First-principles data

At the rMS-RPBEl level, ScTiCu4GaAl [P4/mmm, no. 123] shows a cell volume V (8 atoms) of 112.5 Å³ and a volume per atom of 14.06 Å³.

At the r²SCAN+D3(BJ) level, Mo2ReSe6 [Cm] shows a volume of the conventional unit cell of 367.2 Å³ and a number of formula units Z of 2.

At the DFT-PBE level, intermetallic Nd3Mn4Ga4 [I-43m, no. 217] shows a volume of the conventional unit cell of 447.0 Å³ and a number of atoms in the cell of 22.

At the r²SCAN+rVV10 level, cesium nickel phosphide (Cs2NiP2) [Cmcm, no. 63] shows a conventional cell volume (Z = 4) of 582.4 Å³ and a volume per atom of 29.12 Å³.

According to DFT-r2SCAN, La4S2TeSeH4 [C2/m, no. 12] has a unit cell volume (24 atoms) of 474.4 Å³ and a volume per atom of 19.77 Å³.

According to r²SCAN+U, cesium sodium molybdenum oxide (CsNa2Mo3O6) [P-3m1, no. 164] has a unit cell volume of 159.0 Å³ and a number of formula units Z of 1.

According to DFT-HSE06, Bi2TiO5 [Cmc21] has a cell volume (Z = 4) of 513.3 Å³ and a volume per atom of 16.04 Å³.

According to r²SCAN+rVV10, cesium potassium iridium oxide (CsK2IrO2) [Pnnm, no. 58] has a volume of the conventional unit cell of 286.0 Å³ and a number of formula units Z of 2.

According to DFT-r2SCAN, Ag2SiO3(O2) [P2_1, no. 4] has a unit cell volume of 1155 Å³, a number of atoms in the cell of 80 and a volume per atom of 14.44 Å³.

At the DFT-r2SCAN level, YGaAlN3 [P3m1] shows a unit cell volume of 64.38 Å³ and a number of atoms in the cell of 6.

At the PET-MAD-S 1.6 (machine-learned potential) level, marcasite-type RuSb2 shows a cell volume V of 129.3 Å³ and a number of formula units Z of 2.

At the MACE-MPA-0 (machine-learned potential) level, Sn2GeSiO8 [P3m1, no. 156] shows a unit cell volume (12 atoms) of 285.1 Å³.

According to PBEsol+U, yttrium titanium silicide (YTiSi) [P4/nmm, no. 129] has a volume of the unit cell (Z = 2) of 119.7 Å³.

At the DFT-PBEsol level, cotunnite-type BaCl2 shows a volume of the conventional unit cell (Z = 4) of 341.3 Å³ and a volume per atom of 28.44 Å³.

According to DFT-PBE, defect chalcopyrite HgAl2Se4 [I-4] has a unit cell volume (14 atoms) of 376.6 Å³ and a volume per atom of 26.90 Å³.

At the DFT-r2SCAN level, Zn2Sb2O7 [C2/c, no. 15] shows a volume of the conventional unit cell of 623.8 Å³ and a number of atoms in the cell of 44.

According to PBE+U, vanadium iron antimonide (VFeSb) [F-43m, no. 216] has a unit cell volume of 194.1 Å³, a number of atoms in the cell of 12 and a volume per atom of 16.18 Å³.

According to DFT (LDA), Ni2GeSi [P21] has a conventional cell volume (8 atoms) of 93.18 Å³.

According to PET-MAD-S 1.6 (machine-learned potential), cesium rubidium gold phosphide (Cs3RbAu2P2) [Pm, no. 6] has a conventional cell volume (8 atoms) of 273.8 Å³.

At the DFT-r2SCAN level, copper zinc selenide (CuZnSe2) [R3m, no. 160] shows a unit cell volume (hexagonal axes) of 256.8 Å³, a number of formula units Z of 3 and a volume per atom of 21.40 Å³.

According to DFT-r2SCAN, intermetallic Ba3Mg3Ag2 [Pnma, no. 62] has a cell volume (Z = 4) of 1091 Å³ and a volume per atom of 34.10 Å³.

At the DFT (LDA) level, intermetallic Cu3NiZn4 [I4/mmm, no. 139] shows a unit cell volume (16 atoms) of 184.2 Å³.

According to DFT-r2SCAN, LaVO2(IO3)4·H2O [P2_1, no. 4] has a unit cell volume of 647.7 Å³ and a number of atoms in the cell of 46.

At the DFT-r2SCAN level, intermetallic Ti3Fe2Ga [P4/mmm, no. 123] shows a cell volume V (Z = 1) of 81.74 Å³.

According to DFT-r2SCAN, yttrium rhodium silicide (Y2Rh3Si2) [C2/m, no. 12] has a cell volume (Z = 2) of 246.5 Å³.

According to DFT-r2SCAN, yttrium zirconium germanide (Y2Zr3Ge4) [Pnma, no. 62] has a cell volume (Z = 4) of 757.8 Å³.

According to AM05, zinc-blende SiGe has a volume of the conventional unit cell of 170.3 Å³, a number of formula units Z of 4 and a volume per atom of 21.28 Å³.

According to DFT-PBEsol, Zn3Hg2Se5 [R3m] has a cell volume V (hexagonal axes, 30 atoms) of 747.9 Å³ and a volume per atom of 24.93 Å³.

At the PET-MAD-S 1.6+D3(BJ) (machine-learned potential) level, Sc2SeS2 [Pm, no. 6] shows a conventional cell volume (Z = 2) of 223.8 Å³.

According to r²SCAN+D3(BJ)-ATM, lutetium niobium oxide (LuNbO4) [P2/c, no. 13] has a volume of the conventional unit cell of 140.4 Å³ and a number of atoms in the cell of 12.

At the DFT (LDA) level, Ca2TeSe [P4/mmm] shows a volume of the conventional unit cell (4 atoms) of 110.1 Å³ and a volume per atom of 27.53 Å³.

According to DFT-PBE, V3Mn [Pm-3n] has a unit-cell volume of 101.8 Å³, a number of atoms in the cell of 8 and a volume per atom of 12.72 Å³.